{"formula": "Ba2ZrSnO6", "sg": "P4/mmm", "xc": "rigid-ion Morse (force field)", "unit cell volume (10 atoms) [Å³]": 144.1, "volume per atom [Å³]": 14.41}
{"formula": "LiBaAl4O6N", "sg": "P6_3mc", "xc": "r2SCAN", "unit cell volume (Z = 2) [Å³]": 310.7}
{"formula": "La5IrS4", "sg": "I4/m", "xc": "r2SCAN", "unit cell volume (20 atoms) [Å³]": 524.2}
{"formula": "NaZn4As3", "sg": "P4/mmm", "xc": "r2SCAN+rVV10", "unit cell volume [Å³]": 162.9, "number of formula units Z": 1}
{"formula": "LiSc2H3O2", "sg": "R3m", "xc": "r2SCAN", "unit cell volume (hexagonal axes, Z = 3) [Å³]": 222.0, "volume per atom [Å³]": 9.250}
{"formula": "YScAl2N4", "sg": "R3m", "xc": "r2SCAN", "unit cell volume (hexagonal axes, Z = 3) [Å³]": 254.7}
{"formula": "TaMoN2", "sg": "P-3m1", "xc": "PBEsol", "unit cell volume (4 atoms) [Å³]": 40.71}
{"formula": "Rb2BeO2", "sg": "I4/mmm", "xc": "HSEsol", "unit cell volume [Å³]": 203.0, "number of atoms in the cell": 10}
{"formula": "SnGe5Si2", "sg": "R3m", "xc": "GFN1-xTB (tight binding)", "unit cell volume (hexagonal axes) [Å³]": 591.0, "number of formula units Z": 3}
{"formula": "AuPd4Sn", "sg": "Pm", "xc": "HSE06", "unit cell volume [Å³]": 97.38, "number of atoms in the cell": 6}
{"formula": "ScCuSe2", "sg": "P-42_1m", "xc": "r2SCAN+D3(BJ)", "unit cell volume (Z = 2) [Å³]": 158.6}
{"formula": "AuIn2Sn", "sg": "P-6m2", "xc": "r2SCAN", "unit cell volume (Z = 1) [Å³]": 98.78}